Crystal & Space group & System & Theory & Remark & Substitution energy E_sub [eV] \\
\hline
rhombohedral CoIrF₆ & R-3 & point defect Fe_Co, 1 of 4 replaced & BEEF-vdW & doubtful: it includes the strain energy of another functional's geometry & -1.2 \\
tetragonal MgTa₂Pd₉ & P4/mmm & point defect Nb_Ta, 1 of 8 replaced & r2SCAN meta-GGA & - & 0.2 \\
CuAu-ordered copper indium disulfide & - & point defect Ir_In, 1 of 8 replaced & r2SCAN meta-GGA & - & 2.8 \\
trigonal Ba₂SH₂ & P-3m1 & point defect As_S, 1 of 6 replaced & MACE-MPA-0 (machine-learned potential) & - & 2.5 \\